Computed values

O₇STe₂ (space group Pmn2₁), C-on-O substitution, site 4b at 0.24 0.91 0.87, in the growth that favours it most
functional: r2SCAN+rVV10 with HSE06 band edges
remark: further charges may be stable
defect formation energy of the +1 charge state for EF at the valence band edge: 2.42 eV
defect formation energy of the 0 charge state for EF at the valence band edge: 4.12 eV
defect formation energy of the -1 charge state for EF at the valence band edge: 7.08 eV

AsCdPSi (space group I2₁2₁2₁), Nb-on-Si substitution, in the growth that favours it most
functional: r2SCAN with HSE06 band edges
defect formation energy of the +1 charge state for EF at the valence band edge: 1.42 eV
defect formation energy of the 0 charge state for EF at the valence band edge: 2.14 eV
defect formation energy of the -1 charge state for EF at the valence band edge: 3.62 eV
defect formation energy of the -2 charge state for EF at the valence band edge: 6.05 eV

zinc indium gallium oxide (ZnInGaO₄) (space group R3m), Co-on-Ga substitution, in the growth that favours it most
functional: r2SCAN with HSE06 band edges
defect formation energy of the +2 charge state for EF at the valence band edge: -0.79 eV
defect formation energy of the +1 charge state for EF at the valence band edge: -0.34 eV
defect formation energy of the 0 charge state for EF at the valence band edge: 0.84 eV
defect formation energy of the -1 charge state for EF at the valence band edge: 3.33 eV

CSi (space group P3m1), Li interstitial, in the growth that favours it most
functional: r2SCAN with HSE06 band edges
defect formation energy of the +1 charge state for EF at the valence band edge: -0.08 eV
defect formation energy of the 0 charge state for EF at the valence band edge: 2.50 eV

InGa7N8 (space group Cm), V on Ga's site, site 4b at 0.25 0.25 0.5, in equilibrium with the phases into which the crystal would decompose
functional: r2SCAN with HSE06 band edges
remark: further charges may be stable
defect formation energy of the +2 charge state for EF at the valence band edge: -2.10 eV
defect formation energy of the +1 charge state for EF at the valence band edge: -0.79 eV
defect formation energy of the 0 charge state for EF at the valence band edge: 1.32 eV

Na5Pr4Si4O16F (space group I-4), S on F's site, in the growth that favours it most
functional: r2SCAN with HSE06 band edges
remark: further charges may be stable
defect formation energy of the +3 charge state for EF at the valence band edge: -2.86 eV
defect formation energy of the +2 charge state for EF at the valence band edge: -1.09 eV
defect formation energy of the 0 charge state for EF at the valence band edge: 2.52 eV
defect formation energy of the -1 charge state for EF at the valence band edge: 4.72 eV

GeO₄Ti (space group Cmmm), Sb-on-Ge substitution, in the growth that favours it most
functional: r2SCAN with HSE06 band edges
remark: further charges may be stable
defect formation energy of the +1 charge state for EF at the valence band edge: -2.42 eV
defect formation energy of the 0 charge state for EF at the valence band edge: 0.36 eV

Ca₄F₂O₇Si₂ (space group P2₁/c), F interstitial, in the growth that favours it most
functional: r2SCAN with HSE06 band edges
defect formation energy of the +1 charge state for EF at the valence band edge: 0.79 eV
defect formation energy of the 0 charge state for EF at the valence band edge: 1.59 eV
defect formation energy of the -1 charge state for EF at the valence band edge: 3.87 eV

hafnon (HfO₄Si), Al-on-Si substitution, in the growth that favours it most
functional: r2SCAN with HSE06 band edges
remark: further charges may be stable
defect formation energy of the 0 charge state for EF at the valence band edge: 2.14 eV
defect formation energy of the -1 charge state for EF at the valence band edge: 3.29 eV

gold tin phosphide (Au₃SnP₇) (space group P2₁/m), Au-site vacancy, site 2e at 0.07 0.25 0.32, in the growth that favours it most
functional: r2SCAN with HSE06 band edges
defect formation energy of the 0 charge state for EF at the valence band edge: 0.62 eV
defect formation energy of the -1 charge state for EF at the valence band edge: 0.63 eV

O₉Si₃SnSr (space group P6̄c2), Sn on the Sr site, in the growth that favours it most
functional: r2SCAN with HSE06 band edges
remark: further charges may be stable
defect formation energy of the 0 charge state for EF at the valence band edge: 1.01 eV

feldspar-type Ga₂O₈Si₂Sr, F-on-O substitution, site 8f at 0.14 0.46 0.39, in the growth that favours it most
functional: r2SCAN with HSE06 band edges
defect formation energy of the +1 charge state for EF at the valence band edge: -2.22 eV
defect formation energy of the 0 charge state for EF at the valence band edge: 2.52 eV
defect formation energy of the -1 charge state for EF at the valence band edge: 6.71 eV

zinc beryllium selenide (Zn₃BeSe₄) (space group P4̄3m), Al-on-Zn substitution, in the growth that favours it most
functional: r2SCAN with HSE06 band edges
remark: further charges may be stable
defect formation energy of the +1 charge state for EF at the valence band edge: -1.55 eV
defect formation energy of the -1 charge state for EF at the valence band edge: 4.36 eV
defect formation energy of the -2 charge state for EF at the valence band edge: 8.09 eV

La₂O₅S₂Ti₂ (space group I4/mmm), O-site vacancy, site 8g at 0 0.5 0.09, in the growth that favours it most
functional: r2SCAN with HSE06 band edges
remark: further charges may be stable; By its imaginary polar vibration the perfect crystal would distort at 0 K, and these numbers are for the undistorted form
defect formation energy of the +2 charge state for EF at the valence band edge: -1.98 eV
defect formation energy of the +1 charge state for EF at the valence band edge: -0.15 eV

SnS2 (space group R-3m), N on S's site, site 6c at 0 0 0.14, in the growth that favours it most
functional: r2SCAN+rVV10 with HSE06 band edges
defect formation energy of the +2 charge state for EF at the valence band edge: 2.21 eV
defect formation energy of the +1 charge state for EF at the valence band edge: 2.48 eV
defect formation energy of the 0 charge state for EF at the valence band edge: 3.20 eV
defect formation energy of the -1 charge state for EF at the valence band edge: 4.54 eV

ullmannite-type BiIrS, N-on-S substitution, in the growth that favours it most
functional: r2SCAN with HSE06 band edges
defect formation energy of the +1 charge state for EF at the valence band edge: 3.20 eV
defect formation energy of the 0 charge state for EF at the valence band edge: 3.77 eV
defect formation energy of the -1 charge state for EF at the valence band edge: 4.35 eV

chalcopyrite CdSiAs2 (space group I-42d), Cd vacancy, in the growth that favours it most
functional: r2SCAN with HSE06 band edges
remark: further charges may be stable
defect formation energy of the +2 charge state for EF at the valence band edge: 2.63 eV
defect formation energy of the -1 charge state for EF at the valence band edge: 2.37 eV
defect formation energy of the -2 charge state for EF at the valence band edge: 2.57 eV

RbSmO2 (space group R-3m), O vacancy, in the growth that favours it most
functional: r2SCAN with HSE06 band edges
remark: further charges may be stable
defect formation energy of the +2 charge state for EF at the valence band edge: -4.21 eV
defect formation energy of the +1 charge state for EF at the valence band edge: -1.52 eV
defect formation energy of the 0 charge state for EF at the valence band edge: 2.70 eV

Cu3InTiTe4 (space group P21/m), Te vacancy, site 2e at 0.53 0.25 0.53, in the growth that favours it most
functional: r2SCAN+rVV10 with HSE06 band edges
remark: By its imaginary polar vibration the perfect crystal would distort at 0 K, and these numbers are for the undistorted form
defect formation energy of the +1 charge state for EF at the valence band edge: 1.05 eV
defect formation energy of the 0 charge state for EF at the valence band edge: 1.87 eV
defect formation energy of the -2 charge state for EF at the valence band edge: 4.08 eV

GeO₈Zr₃ (space group I4̄2m), N-on-O substitution, site 8i at 0.21 0.21 0.41, in the growth that favours it most
functional: r2SCAN with HSE06 band edges
remark: further charges may be stable
defect formation energy of the +3 charge state for EF at the valence band edge: -1.58 eV
defect formation energy of the +1 charge state for EF at the valence band edge: 1.19 eV
defect formation energy of the 0 charge state for EF at the valence band edge: 3.26 eV
defect formation energy of the -1 charge state for EF at the valence band edge: 5.04 eV

Al₂C₃N₆ (space group R3̄c), O-on-N substitution, in equilibrium with the phases into which the crystal would decompose
functional: r2SCAN with HSE06 band edges
remark: further charges may be stable
defect formation energy of the +1 charge state for EF at the valence band edge: -0.14 eV
defect formation energy of the 0 charge state for EF at the valence band edge: 2.72 eV
defect formation energy of the -1 charge state for EF at the valence band edge: 5.67 eV

orthorhombic SbZn, Ge-on-Sb substitution, in the growth that favours it most
functional: r2SCAN with HSE06 band edges
defect formation energy of the 0 charge state for EF at the valence band edge: 0.49 eV
defect formation energy of the -1 charge state for EF at the valence band edge: 0.49 eV

ordered Ge₀.₅Si₀.₅S₂ (space group I4̄), Al-on-Si substitution, in the growth that favours it most
functional: r2SCAN with HSE06 band edges
remark: further charges may be stable
defect formation energy of the +1 charge state for EF at the valence band edge: 1.00 eV
defect formation energy of the 0 charge state for EF at the valence band edge: 1.24 eV
defect formation energy of the -1 charge state for EF at the valence band edge: 2.14 eV

ordered Hf₀.₈₇₅Zr₀.₁₂₅O₂ (space group P1̄), H interstitial, in the growth that favours it most
functional: r2SCAN with HSE06 band edges
defect formation energy of the +1 charge state for EF at the valence band edge: -1.73 eV
defect formation energy of the -1 charge state for EF at the valence band edge: 5.93 eV